Calculated properties

half-Heusler TiCoSb (F-43m) by PBEsol → unit-cell volume 196.9 Å³, number of atoms in the cell 12
B2 CoAl (Pm-3m) by PBEsol → unit-cell volume (2 atoms) 22.66 Å³
monoclinic PbMg2SeTe2 (Cm) by MACE-MPA-0 (machine-learned potential) → unit-cell volume 428.6 Å³, number of formula units Z 2, volume per atom 35.71 Å³
In3AsSb2 (P3m1) by MACE-MPA-0 (machine-learned potential) → unit-cell volume 203.7 Å³, number of formula units Z 1
orthorhombic LaCoPt2Al2 (Cccm) by PBEsol → unit-cell volume 406.0 Å³, number of atoms in the cell 24, volume per atom 16.92 Å³
cubic ScIrSb (F-43m) by r2SCAN → unit-cell volume 251.2 Å³, number of atoms in the cell 12
orthorhombic BaBiCuS3 (Cmcm) by PBEsol → unit-cell volume 559.5 Å³, number of formula units Z 4
rhombohedral TiLaO3 (R-3) by PBE → unit-cell volume (hexagonal axes) 418.7 Å³, number of atoms in the cell 30
tetragonal Na2Pt (I4/mcm) by PBE → unit-cell volume (Z = 4) 283.0 Å³
Mg2Si3 (Pnnm) by r2SCAN → unit-cell volume (10 atoms) 191.6 Å³
Ba2YTaO6 (Fm-3m) by revPBE → unit-cell volume (40 atoms) 628.0 Å³
monoclinic Sr4AsI5 (C2/m) by r2SCAN+rVV10 → unit-cell volume (20 atoms) 821.4 Å³, volume per atom 41.07 Å³